a zircon-type ZrSiO4 (110)/TiO2 (100) [P42/mnm] junction, coincidence cell 2 was studied in r²SCAN+rVV10, where its work of separation equals 1.94 J/m², its shortest distance across equals 1.94 Å and its interface dipole equals 0.210 eV.
Within r²SCAN+rVV10, a cubic YSe (100)/cubic CdS (100) junction (remark: this method failed a lab check: work of separation) is found to have a work of separation of 1.11 J/m².
a tetragonal La2O2Te (103)/monoclinic SrBi2O4 (100) junction was studied in r²SCAN+rVV10, where its work of separation equals 0.44 J/m², its shortest distance across equals 2.71 Å and its interface dipole equals 0.55 eV.
AgMg(110) on TiAl-ended Ti3AlN(001) (antiperovskite structure) was studied in r²SCAN+rVV10, where its work of separation equals 2.19 J/m², its work of adhesion (at most twice the metal's surface energy) equals 2.18 J/m², its contact angle equals 0 degrees and its spacing equals 2.39 Å.